| formula | space group | functional | remark | result |
|---|---|---|---|---|
| YInO3 | P63/mmc | r2SCAN meta-GGA | - | conventional cell volume (Z = 2) 141.9 Å³ |
| Mn$_{2}$(CO$_{3}$)(SeO$_{3}$) | Pmc2$_{1}$, no. 26 | r²SCAN+U | - | unit cell volume 231.8 Å³; number of formula units Z 2 |
| TaCrMoC$_{3}$ | P3m1, no. 156 | DFT (PBEsol) | - | unit cell volume 59.12 Å³; number of atoms in the cell 6; volume per atom 9.853 Å³ |
| Ni13Si3 | Im-3m | r2SCAN meta-GGA | - | unit cell volume (Z = 2) 334.4 Å³; volume per atom 10.45 Å³ |
| K$_{2}$PbUO$_{6}$ | Fm$\bar{3}$m, no. 225 | r2SCAN meta-GGA | - | unit-cell volume (Z = 4) 610.0 Å³ |
| CaCu5-type LaNi5 | P6/mmm | DFT-LDA | doubtful | unit cell volume (Z = 1) 79.32 Å³ |
| Ba$_{2}$Mg$_{2}$SeS$_{3}$ | Pmm2, no. 25 | PET-OMat-S+D3(BJ) (machine-learned potential) | - | unit-cell volume (8 atoms) 205.7 Å³ |
| chalcopyrite cadmium tin phosphide | I$\bar{4}$2d, no. 122 | r²SCAN+rVV10 | - | conventional cell volume 403.5 Å³; number of atoms in the cell 16 |